Ga2AlAs2Bi [P3m1] | WC | cell volume (12 atoms): 309.0 Å³
TlAlSiO4 [P21/c] | r²SCAN | cell volume (28 atoms): 421.7 Å³ | volume per atom: 15.06 Å³